When tetragonal Y6Ir5 (I4/mmm, no. 139) is calculated with r²SCAN, the net magnetic moment is 0.00 μB per formula unit.
We ran AM05 on VCo2Si (Fm-3m) and found that its net magnetic moment is 2.31 μB per formula unit.
We ran r²SCAN on tetragonal MnNiRuZn (P4mm, no. 99) and found that its net magnetic moment is 3.4 μB per formula unit.
When orthorhombic NaAlBr4 (Cmcm, no. 63) is calculated with r²SCAN+rVV10, the net magnetic moment is 0.00 μB per formula unit.
We ran r²SCAN on cubic Ba8BiZn4W3O24 (Pm-3m, no. 221) and found that its net magnetic moment is 0.00 μB per formula unit.
When trigonal PbMn2O6 (P-31m, no. 162) is calculated with r²SCAN (remark: not the ground state), the net magnetic moment is 6.00 μB per formula unit.
We ran HSE on trigonal Ba3Sc2WO9 (P-3m1, no. 164) and found that its net magnetic moment is 0.00 μB per formula unit.
When orthorhombic SrAg2SnS4 (I222, no. 23) is calculated with r²SCAN, the net magnetic moment is 0.00 μB per formula unit.
When Ba7MgRu16O48 (P31m) is calculated with r²SCAN, the net magnetic moment is 0.00 μB per formula unit.
When chalcopyrite AuInSe2 is calculated with r²SCAN, the net magnetic moment is 0.00 μB per formula unit.
We ran r²SCAN+rVV10 on MgZnBeTe3 (Cc) and found that its net magnetic moment is 0.00 μB per formula unit.
When CaMnSiO4 (Pnma) is calculated with r²SCAN+U, the net magnetic moment is 0.00 μB per formula unit.